According to r²SCAN, Pd9FeHf2 [P4/mmm] has a states at the Fermi level per eV per atom of its element (Hf 5d) of 0.15, a states at the Fermi level per eV per atom of its element (Fe 3d) of 0.35 and a states at the Fermi level per eV per atom of its element (Pd 4d) of 0.050.